DFT results

potassium lithium aluminum fluoride KLi₂AlF₆ (P6₃mc, #186); r²SCAN; cell volume V 248.4 Å³; number of atoms in the cell 20
ZnCu₂SiTeS₃ (Pmn2₁, #31); r²SCAN; cell volume V (Z = 2) 316.8 Å³; volume per atom 19.80 Å³
EuPt3Cu2 (P6/mmm); r²SCAN; conventional cell volume 102.9 Å³; number of atoms in the cell 6
Fe₄Ge₃F₂₄ (R-3, #148); r²SCAN+U+rVV10; unit cell volume (hexagonal axes) 1109 Å³; number of atoms in the cell 93; volume per atom 11.92 Å³